crystal & symmetry & theory & remark & result \\
\hline
Mo2SiO6 & P21/c & r²SCAN & - & net moment 0.00 μB/formula unit \\
Sc$_{5}$GeNb$_{18}$S$_{36}$ & P312 & r²SCAN & - & net moment per formula unit 0.00 μB \\
CrV2O7 & P-1 & r²SCAN & - & total magnetic moment per formula unit 0.00 μB \\
AlNaTe$_{2}$ & I4/mcm & r²SCAN & - & net magnetic moment 0.00 μB per formula unit \\
OsMn$_{2}$C$_{6}$As$_{6}$ & P$\bar{3}$1m & mBEEF & another spin order may be lower & total spin moment 10.00 μB/formula unit \\
Ta$_{3}$Te$_{4}$S$_{2}$ & C2/m & r²SCAN & - & total magnetic moment 0.00 μB per formula unit \\
AcKTe$_{2}$ & R$\bar{3}$m & r2SCAN+rVV10 & - & magnetic moment 0.00 μB/formula unit \\
defect chalcopyrite zinc aluminum telluride & - & r²SCAN & - & total magnetic moment 0.00 μB per formula unit \\
Li4CoFe3O8 & P-4m2 & r2SCAN+U & - & net moment per formula unit 0.00 μB \\
HoLa2O4Cl & P4/mmm & r²SCAN & another spin order may be lower & net moment 4.0 μB/formula unit \\
ZnMg$_{2}$BN$_{3}$ & Pmmm & r2SCAN+rVV10 & - & net magnetic moment 0.00 μB/formula unit \\
TcCrOF$_{5}$ & P2/c & r2SCAN+U & - & total magnetic moment 0.00 μB per formula unit \\
rock salt cadmium selenide & - & r²SCAN & - & total spin moment 0.00 μB/formula unit \\
AmV(PO4)2 & C2/m & r2SCAN+U & - & total spin moment 0.00 μB per formula unit \\
Pt$_{6}$RhMg & P4/mmm & r²SCAN & - & magnetic moment 2.3 μB/formula unit \\
NiRb$_{2}$As$_{2}$ & Cmcm & r2SCAN+rVV10 & - & magnetic moment per formula unit 0.00 μB \\
Cr$_{5}$TlSe$_{8}$ & C2/m & HSE06+D3 & D3 may have made this false & total magnetization per formula unit 15.00 μB \\
CrFeSr$_{2}$AsO$_{3}$ & P4/nmm & r²SCAN & - & M$_{tot}$ 0.00 μB per formula unit \\
HgNa$_{2}$S$_{2}$ & I4/mmm & r2SCAN+rVV10 & - & total spin moment per formula unit 0.00 μB \\
Mg2MnZnO4 & P4mm & HSE06 & not the ground state & magnetic moment 5.00 μB/formula unit \\
Mn$_{5}$SbAs$_{4}$ & Immm & AM05 & another spin order may be lower & total spin moment 18.87 μB per formula unit \\
ReNbO$_{6}$ & R3 & r²SCAN & - & net moment 0.00 μB/formula unit \\
AuCoGe$_{2}$ & R$\bar{3}$m & r²SCAN & - & total spin moment 0.00 μB per formula unit \\
Ir2Co3 & I4/mmm & r²SCAN & another spin order may be lower & magnetic moment 6.12 μB per formula unit \\
MgCsSb & P6$_{3}$/mmc & r²SCAN & - & total magnetic moment per formula unit 0.00 μB \\
Nb$_{3}$ScO$_{6}$ & P6$_{3}$22 & SCAN & - & magnetic moment 0.00 μB/formula unit \\
Mn$_{2}$GdSi$_{2}$ & I4/mmm & SOGGA & another spin order may be lower & magnetic moment 10.38 μB/formula unit \\
WCo & R-3m & r²SCAN & - & total magnetic moment 1.58 μB/formula unit \\
Ga$_{2}$ErCa$_{3}$ & Pmc2$_{1}$ & r²SCAN & 4f moments left out & total spin moment 0.00 μB per formula unit \\
CoAgRu & Pmm2 & vdW-DF2 & another spin order may be lower & magnetic moment 1.88 μB per formula unit \\
diyttrium carbide & Fd$\bar{3}$m & r2SCAN+rVV10 & - & total magnetic moment 0.5 μB/formula unit \\
Zn$_{5}$Ni$_{8}$Sc$_{3}$ & Pm$\bar{3}$m & r²SCAN & - & total spin moment 0.00 μB/formula unit \\